SrRh4Sb2 in P4_2/mnm / r2SCAN / volume-normalised absorption cross-section of a small spherical particle in water over 400–700 nm: 18 μm²/μm³ / volume-normalised absorption cross-section of a small spherical particle in water over 700–1350 nm: 4.1 μm²/μm³